Computed values

Formula; Symmetry; Case; Method; Remark; Result
Ti3Ni4Sb4; I-42m, tetragonal; valence-band holes; r²SCAN+SOC; The undoped crystal's own electrons and holes change the coefficient by 10 μV/K or more up to 10¹⁸ per cm³ at 600 K and up to 10²⁰ at 900 K, and the second set's often at heavier doping and lower temperature too. Those values, of which some even have their sign reversed, hang on the gap, and on giving electrons and holes the same relaxation time. HSE06 gives these bands a gap of 0.81 eV; "(PF/τ)_max (300 K) 22 ×10¹⁰ W/(m K² s); (PF/τ)_max (600 K) 48 ×10¹⁰ W/(m K² s); (PF/τ)_max (900 K) 58 ×10¹⁰ W/(m K² s)"
monoclinic terbium oxyhydroxide; -; valence-band holes; r²SCAN+SOC; -; "(PF/τ)_max (300 K) 8.0 ×10¹⁰ W/(m K² s); (PF/τ)_max (600 K) 20 ×10¹⁰ W/(m K² s); (PF/τ)_max (900 K) 38 ×10¹⁰ W/(m K² s)"
Bi2MgTe4; R-3m, rhombohedral; valence-band holes; HSE06+SOC; -; (PF/τ)_max (300 K) 14 ×10¹⁰ W/(m K² s)
CaTiSi2O7; C2, monoclinic; valence-band holes; HSE06+SOC; -; "(PF/τ)_max (300 K) 11 ×10¹⁰ W/(m K² s); (PF/τ)_max (600 K) 19 ×10¹⁰ W/(m K² s); (PF/τ)_max (900 K) 21 ×10¹⁰ W/(m K² s)"
Te3Se4; C2/m, monoclinic; valence-band holes; HSE06+SOC; -; "(PF/τ)_max (300 K) 0.0084 ×10¹⁰ W/(m K² s); (PF/τ)_max (600 K) 0.084 ×10¹⁰ W/(m K² s); (PF/τ)_max (900 K) 0.51 ×10¹⁰ W/(m K² s)"
anorpiment (diarsenic trisulfide); -; conduction-band electrons; r²SCAN+SOC; -; "(PF/τ)_max (300 K) 12 ×10¹⁰ W/(m K² s); (PF/τ)_max (600 K) 19 ×10¹⁰ W/(m K² s); (PF/τ)_max (900 K) 22 ×10¹⁰ W/(m K² s)"
YSc3O6; P2_1/m, monoclinic; valence-band holes; r²SCAN+SOC; -; "(PF/τ)_max (300 K) 6.2 ×10¹⁰ W/(m K² s); (PF/τ)_max (600 K) 11 ×10¹⁰ W/(m K² s); (PF/τ)_max (900 K) 14 ×10¹⁰ W/(m K² s)"
CuInTeS; I212121; holes; r²SCAN+SOC; The undoped crystal's own electrons and holes change the coefficient by 10 μV/K or more up to 10¹⁸ per cm³ at 300 K, up to 10¹⁹ at 600 K and up to 10²⁰ at 900 K, and the second set's often at heavier doping and lower temperature too. Those values, of which some even have their sign reversed, hang on the gap, and on giving electrons and holes the same relaxation time. r2SCAN usually makes a gap too narrow. HSE06 gives these bands a gap of 0.71 eV; maximum S²σ/τ at 300 K for abs(S) ≥ 100 μV/K 7.1 ×10¹⁰ W/(m K² s)
ZrIrBi; F-43m; electrons; r²SCAN+SOC; The undoped crystal's own electrons and holes change the coefficient by 10 μV/K or more up to 10¹⁸ per cm³ at 600 K and up to 10¹⁹ at 900 K, and the second set's often at heavier doping and lower temperature too. Those values hang on the gap, and on giving electrons and holes the same relaxation time. HSE06 gives these bands a gap of 0.77 eV; maximum S²σ/τ at 900 K for abs(S) ≥ 100 μV/K 6.0 ×10¹⁰ W/(m K² s)
CrB-type strontium monosilicide; Cmcm, orthorhombic; valence-band holes; r²SCAN+SOC; The undoped crystal's own electrons and holes change the coefficient by 10 μV/K or more up to 10²¹ per cm³ at 300 K, up to 10²¹ at 600 K and up to 10²¹ at 900 K, and the second set's often at heavier doping and lower temperature too. Those values, of which some even have their sign reversed, hang on the overlap, and on giving electrons and holes the same relaxation time. r2SCAN can close a real gap; "(PF/τ)_max (300 K) 0.0072 ×10¹⁰ W/(m K² s); (PF/τ)_max (600 K) 0.00054 ×10¹⁰ W/(m K² s)"
Ba3Zr2TiO9; P-3m1, trigonal; conduction-band electrons; HSE06+SOC; -; maximum S²σ/τ at 300 K for abs(S) ≥ 100 μV/K 19 ×10¹⁰ W/(m K² s)
Cu4Al; P2_13, cubic; valence-band holes; HSE06+SOC; -; "(PF/τ)_max (300 K) 0.22 ×10¹⁰ W/(m K² s); (PF/τ)_max (600 K) 0.35 ×10¹⁰ W/(m K² s); (PF/τ)_max (900 K) 0.59 ×10¹⁰ W/(m K² s)"
lanthanum metaphosphate (LaP3O9); C222_1, orthorhombic; valence-band holes; r²SCAN+SOC; -; "(PF/τ)_max (300 K) 15 ×10¹⁰ W/(m K² s); (PF/τ)_max (600 K) 19 ×10¹⁰ W/(m K² s); (PF/τ)_max (900 K) 18 ×10¹⁰ W/(m K² s)"
Ag6SeSF2; P1, triclinic; conduction-band electrons; HSE06+SOC; -; "maximum S²σ/τ at 300 K for abs(S) ≥ 100 μV/K 2.8 ×10¹⁰ W/(m K² s); maximum S²σ/τ at 600 K for abs(S) ≥ 100 μV/K 9.7 ×10¹⁰ W/(m K² s)"
Ag2SiS3; Cc, monoclinic; valence-band holes; HSE06+SOC; -; "(PF/τ)_max (300 K) 21 ×10¹⁰ W/(m K² s); (PF/τ)_max (600 K) 28 ×10¹⁰ W/(m K² s); (PF/τ)_max (900 K) 30 ×10¹⁰ W/(m K² s)"
Ba3SiO; Imma, orthorhombic; valence-band holes; r²SCAN+SOC; The undoped crystal's own electrons and holes change the coefficient by 10 μV/K or more up to 10¹⁸ per cm³ at 300 K, up to 10¹⁹ at 600 K and up to 10²⁰ at 900 K, and the second set's often at heavier doping and lower temperature too. Those values hang on the gap, and on giving electrons and holes the same relaxation time. r2SCAN usually makes a gap too narrow. HSE06 gives these bands a gap of 0.34 eV; "maximum S²σ/τ at 300 K for abs(S) ≥ 100 μV/K 4.3 ×10¹⁰ W/(m K² s); maximum S²σ/τ at 600 K for abs(S) ≥ 100 μV/K 30 ×10¹⁰ W/(m K² s)"
ZnCrO4; Cmcm; electrons; HSE06+SOC; -; maximum S²σ/τ at 300 K for abs(S) ≥ 100 μV/K 11 ×10¹⁰ W/(m K² s)
barium copper sulfur fluoride (BaCuSF); P4/nmm, tetragonal; valence-band holes; r²SCAN+SOC; -; "(PF/τ)_max (300 K) 14 ×10¹⁰ W/(m K² s); (PF/τ)_max (600 K) 26 ×10¹⁰ W/(m K² s); (PF/τ)_max (900 K) 35 ×10¹⁰ W/(m K² s)"
Y2SnF8; C2/m, monoclinic; conduction-band electrons; r²SCAN+SOC; -; "(PF/τ)_max (300 K) 4.6 ×10¹⁰ W/(m K² s); (PF/τ)_max (600 K) 13 ×10¹⁰ W/(m K² s); (PF/τ)_max (900 K) 21 ×10¹⁰ W/(m K² s)"
gallium iodate (Ga(IO3)3); P6_3, hexagonal; valence-band holes; r²SCAN+SOC; The holes are so heavy that they may hop rather than move in bands, which the calculation assumes; "(PF/τ)_max (300 K) 7.8 ×10¹⁰ W/(m K² s); (PF/τ)_max (600 K) 10 ×10¹⁰ W/(m K² s); (PF/τ)_max (900 K) 11 ×10¹⁰ W/(m K² s)"
Ir6Sn5B2; P-62m, hexagonal; valence-band holes; r²SCAN+SOC; The undoped crystal's own electrons and holes change the coefficient by 10 μV/K or more up to 10²¹ per cm³ at 300 K, up to 10²¹ at 600 K and up to 10²¹ at 900 K, and the second set's often at heavier doping and lower temperature too. Those values, of which some even have their sign reversed, hang on the overlap, and on giving electrons and holes the same relaxation time. r2SCAN can close a real gap. HSE06 gives these bands no gap; "(PF/τ)_max (300 K) 0.74 ×10¹⁰ W/(m K² s); (PF/τ)_max (600 K) 1.7 ×10¹⁰ W/(m K² s); (PF/τ)_max (900 K) 2.5 ×10¹⁰ W/(m K² s)"
BaGeOF4; Pbcm; electrons; r²SCAN+SOC; -; "(PF/τ)_max (300 K) 3.2 ×10¹⁰ W/(m K² s); (PF/τ)_max (600 K) 8.8 ×10¹⁰ W/(m K² s); (PF/τ)_max (900 K) 16 ×10¹⁰ W/(m K² s)"
AgNO3; R3c; electrons; r²SCAN+SOC; -; "(PF/τ)_max (300 K) 7.8 ×10¹⁰ W/(m K² s); (PF/τ)_max (600 K) 21 ×10¹⁰ W/(m K² s); (PF/τ)_max (900 K) 35 ×10¹⁰ W/(m K² s)"
scandium iodate (Sc(IO3)3); R-3, rhombohedral; conduction-band electrons; HSE06+SOC; -; "(PF/τ)_max (300 K) 12 ×10¹⁰ W/(m K² s); (PF/τ)_max (600 K) 15 ×10¹⁰ W/(m K² s); (PF/τ)_max (900 K) 16 ×10¹⁰ W/(m K² s)"
β-magnesium silver antimonide; -; conduction-band electrons; r²SCAN+SOC; The undoped crystal's own electrons and holes change the coefficient by 10 μV/K or more up to 10²¹ per cm³ at 300 K, up to 10²¹ at 600 K and up to 10²¹ at 900 K, and the second set's often at heavier doping and lower temperature too. Those values, of which some even have their sign reversed, hang on the overlap, and on giving electrons and holes the same relaxation time. r2SCAN can close a real gap. HSE06 gives these bands no gap; "(PF/τ)_max (300 K) 0.64 ×10¹⁰ W/(m K² s); (PF/τ)_max (600 K) 3.3 ×10¹⁰ W/(m K² s); (PF/τ)_max (900 K) 7.8 ×10¹⁰ W/(m K² s)"
In6Se7; P2_1/m, monoclinic; valence-band holes; HSE06+SOC; -; "(PF/τ)_max (300 K) 2.5 ×10¹⁰ W/(m K² s); (PF/τ)_max (600 K) 6.7 ×10¹⁰ W/(m K² s); (PF/τ)_max (900 K) 9.9 ×10¹⁰ W/(m K² s)"
AsPO4; Pnma, orthorhombic; valence-band holes; r²SCAN+SOC; -; "(PF/τ)_max (300 K) 17 ×10¹⁰ W/(m K² s); (PF/τ)_max (600 K) 23 ×10¹⁰ W/(m K² s); (PF/τ)_max (900 K) 24 ×10¹⁰ W/(m K² s)"
PrSF; P4/nmm; holes; r²SCAN+SOC; -; maximum S²σ/τ at 300 K for abs(S) ≥ 100 μV/K 9.5 ×10¹⁰ W/(m K² s)
Na4TeO5; P-1, triclinic; valence-band holes; HSE06+SOC; The holes are so heavy that they may hop rather than move in bands, which the calculation assumes; "(PF/τ)_max (300 K) 6.2 ×10¹⁰ W/(m K² s); (PF/τ)_max (600 K) 6.5 ×10¹⁰ W/(m K² s); (PF/τ)_max (900 K) 5.9 ×10¹⁰ W/(m K² s)"
LaAsS; Pnma; electrons; r²SCAN+SOC; The undoped crystal's own electrons and holes change the coefficient by 10 μV/K or more up to 10¹⁸ per cm³ at 300 K, up to 10¹⁹ at 600 K and up to 10²⁰ at 900 K, and the second set's often at heavier doping and lower temperature too. Those values hang on the gap, and on giving electrons and holes the same relaxation time. r2SCAN usually makes a gap too narrow. HSE06 gives these bands a gap of 0.10 eV; "(PF/τ)_max (300 K) 13 ×10¹⁰ W/(m K² s); (PF/τ)_max (600 K) 21 ×10¹⁰ W/(m K² s); (PF/τ)_max (900 K) 34 ×10¹⁰ W/(m K² s)"
Rb2TeI6; Fm-3m; electrons; HSE06+SOC; -; "(PF/τ)_max (300 K) 8.5 ×10¹⁰ W/(m K² s); (PF/τ)_max (600 K) 22 ×10¹⁰ W/(m K² s); (PF/τ)_max (900 K) 35 ×10¹⁰ W/(m K² s)"
BiRhTeO6; P-31c, trigonal; conduction-band electrons; r²SCAN+SOC; The undoped crystal's own electrons and holes change the coefficient by 10 μV/K or more up to 10¹⁸ per cm³ at 900 K, and the second set's often at heavier doping and lower temperature too. Those values hang on the gap, and on giving electrons and holes the same relaxation time. r2SCAN usually makes a gap too narrow. HSE06 gives these bands a gap of 2.36 eV; "(PF/τ)_max (300 K) 15 ×10¹⁰ W/(m K² s); (PF/τ)_max (600 K) 31 ×10¹⁰ W/(m K² s); (PF/τ)_max (900 K) 39 ×10¹⁰ W/(m K² s)"